Computed values

crystal & space group & method & result \\
\hline
tetragonal GaPd$_6$Sn & No. 123 & r2SCAN & C$_{abs}$/V of a small sphere in water (400–700 nm) 13 μm²/μm³; C$_{abs}$/V of a small sphere in water (700–1350 nm) 3.1 μm²/μm³ \\
orthorhombic As$_4$Li$_2$Na$_4$NiW & No. 23 & r²SCAN+rVV10 & rigidity modulus 27 GPa; Young's modulus E 68 GPa \\